{"formula": "monoclinic InAl6Sb3As4", "sg": "#12", "xc": "SOGGA", "cell volume [Å³]": 576.0, "number of formula units Z": 2, "volume per atom [Å³]": 20.57}
{"formula": "monoclinic Mn2(TeO3)Br2", "sg": "#11", "xc": "r²SCAN+U+rVV10", "cell volume [Å³]": 299.4, "number of atoms in the cell": 16}
{"formula": "tetragonal ZrCuGeP", "sg": "#129", "xc": "r²SCAN", "cell volume (8 atoms) [Å³]": 125.6}
{"formula": "Bi2CoFeO6", "sg": "P4mm", "xc": "HSE06", "cell volume [Å³]": 132.4, "number of atoms in the cell": 10, "volume per atom [Å³]": 13.24}